DFT results

1. La2NiSiS6 (P4/mmm, no. 123): DFT (r2SCAN) unit cell volume (Z = 1) 192.4 Å³
2. FeF4 (Fdd2, no. 43): r2SCAN+U conventional cell volume (40 atoms) 481.6 Å³, volume per atom 12.04 Å³
3. Y3Sc2Pt3 (P63/mcm, no. 193): DFT (r2SCAN) unit cell volume 352.2 Å³, number of atoms in the cell 16, volume per atom 22.01 Å³
4. PbSb2O6-type SrSb2O6: DFT (PBEsol) conventional cell volume (9 atoms) 131.2 Å³